compound; space group; functional; wire-grid PER at 248 nm [dB]; transmission of the wire grid at 248 nm [%]
PdPr2Si3; P6/mmm, #191; Meep, on r2SCAN; 27.9; 45
ZrGd2O5; Cmcm, #63; Meep, on r2SCAN with the gap of HSE06; 0.2; 100